Simulation summary

We ran phonons at Γ and the response to a field (r²SCAN+rVV10) on Zn2AuInSn2Te8 [P-4] (temperature: 600, bands: hse06, carriers: electrons, doping: 19) and found that its ε_static as supplied to AMSET is 14.0 and its effective polar phonon frequency in energy units is 17 meV.

When CdSe [P3221] is calculated with phonons at Γ and the response to a field (r²SCAN+rVV10), the ε_static as supplied to AMSET is 39.3 and the effective polar phonon frequency in energy units is 12 meV.